Simulation summary

P213 CoSi(100) on Pnna GeAsSe(001) was studied in r²SCAN+rVV10 with HSE06 band edges (remark: this method failed a lab check: a barrier's change between two metals on one substrate), where its electron barrier equals 1.06 eV and its hole barrier equals 1.21 eV.

Te-for-Si substitution at the TiSi₂(311)/Si(111) interface, TiSi₂ in the C54 phase (1.3×10¹⁴ per cm²) was studied in HSE06 hybrid DFT (remark: an idealized interface; the same calculation in r2SCAN failed its lab check), where its electron barrier equals 0.24 eV and its hole barrier equals 0.91 eV.

Within r²SCAN with HSE06 band edges, a vanadium nitride contact on zinc telluride (001) (remark: this method failed a lab check: a barrier's change between two contacts on one III–V crystal; this method failed a lab check: a barrier's change between two nitrides or other such compounds on Si or Ge) is found to have an electron barrier of 1.66 eV and a hole barrier of 0.30 eV.

I4/mmm ZrH2(112) on I-42m Zr3GeO8(001) was studied in r²SCAN+rVV10 with HSE06 band edges (remark: this method failed a lab check: a barrier's change between two metals on one substrate), where its electron barrier equals 1.59 eV and its hole barrier equals 4.13 eV.

MoRh3 on diamond(111) was studied in r²SCAN with HSE06 band edges (remark: this method failed its lab check), where its electron barrier equals 3.77 eV and its hole barrier equals 1.53 eV.

Within r²SCAN+rVV10 with HSE06 band edges, a CuAu₃(110) [Pm-3m] contact on yttrium scandate (001) [Pnma] (remark: this method failed a lab check: a barrier's change between two metals on one substrate) is found to have an electron barrier of 4.05 eV and a hole barrier of 2.25 eV.

Within r²SCAN with HSE06 band edges, a Sc₅Si₃ contact on silicon(110), with interfacial P (remark: this method failed its lab check) is found to have an electron barrier of 0.29 eV and a hole barrier of 0.83 eV.

a cadmium contact on InAlP₂(110) was studied in r²SCAN with HSE06 band edges (remark: this method failed a lab check: a barrier's change between two contacts on one III–V crystal; this method failed a lab check: a barrier's change between two nitrides or other such compounds on Si or Ge), where its electron barrier equals 1.32 eV and its hole barrier equals 0.916 eV.

Within r²SCAN+rVV10 with HSE06 band edges, monolayer SnSe2 on In(101) (remark: this method failed a lab check: a barrier's change between two contacts, against spectra) is found to have an electron barrier of 0.042 eV and a hole barrier of 1.393 eV.

Within r²SCAN with HSE06 band edges, a zirconium carbide contact on germanium(111) (remark: this method failed its lab check) is found to have an electron barrier of 0.42 eV and a hole barrier of 0.23 eV.

Within r²SCAN+rVV10 with HSE06 band edges, R-3m Sb(0001) on I4/mmm Sr3Ti2O7(001) (remark: this method failed a lab check: a barrier's change between two metals on one substrate) is found to have an electron barrier of 2.62 eV and a hole barrier of 0.83 eV.

a zirconium disilicide contact on silicon(001), with interfacial H was studied in r²SCAN with HSE06 band edges (remark: this method failed its lab check), where its electron barrier equals 0.17 eV and its hole barrier equals 0.95 eV.

Within r²SCAN+rVV10 with HSE06 band edges, a film of silver(001) on calcium titanate (100) is found to have an electron barrier of 0.26 eV.

a thorium(111) [Fm-3m] contact on lanthanum phosphide (100) [Fm-3m] was studied in r²SCAN+rVV10 with HSE06 band edges (remark: this method failed a lab check: a barrier's change between two metals on one substrate), where its electron barrier equals -0.46 eV and its hole barrier equals 0.53 eV.

Within r²SCAN+rVV10 with HSE06 band edges, a platinum(111) [Fm-3m] contact on 4H silicon carbide (11-20) (remark: this method failed a lab check: a barrier's change between two metals on one substrate) is found to have an electron barrier of 2.07 eV and a hole barrier of 1.07 eV.

Ir(111) on LaPO4(001) (monazite structure) was studied in r²SCAN+rVV10 with HSE06 band edges, where its electron barrier equals 3.80 eV.

single-layer zirconium trisulfide on a platinum(111) electrode was studied in r²SCAN+rVV10 with HSE06 band edges (remark: this method failed a lab check: a barrier's change between two contacts, against spectra), where its electron barrier equals 0.219 eV and its hole barrier equals 1.805 eV.

Pm-3m YPd3(100) on P-42m AgIn5Se8(001) was studied in r²SCAN+rVV10 with HSE06 band edges (remark: this method failed a lab check: a barrier's change between two metals on one substrate), where its electron barrier equals 0.542 eV and its hole barrier equals 0.639 eV.

Within r²SCAN+rVV10 with HSE06 band edges, a titanium disilicide (021) [Cmcm] contact on hafnium oxide (110) [Fm-3m] (remark: this method failed a lab check: a barrier's change between two metals on one substrate) is found to have an electron barrier of 1.42 eV and a hole barrier of 4.01 eV.

a film of titanium nitride (001) on sodium tantalate (120) was studied in r²SCAN+rVV10 with HSE06 band edges, where its electron barrier equals -0.27 eV.

a titanium monoxide (001) [C2/m] contact on Lu₂WO₆(100) [P2/c] was studied in r²SCAN+rVV10 with HSE06 band edges (remark: this method failed a lab check: a barrier's change between two metals on one substrate), where its electron barrier equals 0.404 eV and its hole barrier equals 4.34 eV.

Within r²SCAN with HSE06 band edges, a Ti₄P₃ contact on gallium antimonide (110) (remark: this method failed its lab check) is found to have an electron barrier of 0.42 eV and a hole barrier of 0.11 eV.

a pentaniobium trisilicide contact on silicon(111), with interfacial Sn was studied in r²SCAN with HSE06 band edges (remark: this method failed its lab check), where its electron barrier equals 0.44 eV and its hole barrier equals 0.68 eV.

amorphous Sc0.8Al0.2O1.5 on 4H-SiC was studied in r²SCAN with hybrid band edges (remark: a learned potential made the glass; this method failed a lab check: barrier for electrons), where its electron barrier equals 0.777 eV.

Within r²SCAN+rVV10 with HSE06 band edges, I4/mmm Hf3Te2(001) on Fd-3m La2Zr2O7(110) (remark: this method failed a lab check: a barrier's change between two metals on one substrate) is found to have an electron barrier of 3.07 eV and a hole barrier of 2.48 eV.

a ZrNi₃ contact on silicon(110) was studied in r²SCAN with HSE06 band edges (remark: this method failed its lab check), where its electron barrier equals 0.53 eV and its hole barrier equals 0.59 eV.

Within r²SCAN+rVV10 with HSE06 band edges, a zirconium monotelluride (10-10) [P-6m2] contact on silicon disulfide (010) [Ibam] (remark: this method failed a lab check: a barrier's change between two metals on one substrate) is found to have an electron barrier of 1.41 eV and a hole barrier of 2.46 eV.

Within r²SCAN with HSE06 band edges, a Pd₂Ga contact on indium phosphide (001) (remark: this method failed its lab check) is found to have an electron barrier of 0.44 eV and a hole barrier of 0.90 eV.

Within r²SCAN+rVV10 with HSE06 band edges, Pa-3 CoS2(100) on Cmc21 Cs2Se3(010) (remark: this method failed a lab check: a barrier's change between two metals on one substrate) is found to have an electron barrier of 1.06 eV and a hole barrier of 0.58 eV.

Within r²SCAN+rVV10 with HSE06 band edges, a film of nickel(001) on zinc aluminate (001) is found to have an electron barrier of 2.67 eV.

Within r²SCAN+rVV10 with HSE06 band edges, a film of rhodium(001) on Sn-terminated strontium stannate (010) is found to have an electron barrier of 1.15 eV.

Within r²SCAN+rVV10 with HSE06 band edges, Pm-3m SrHg(110) on Pmc21 AlGaN2(100) [wurtzite (11-20)] (remark: this method failed a lab check: a barrier's change between two metals on one substrate) is found to have an electron barrier of 1.66 eV and a hole barrier of 2.72 eV.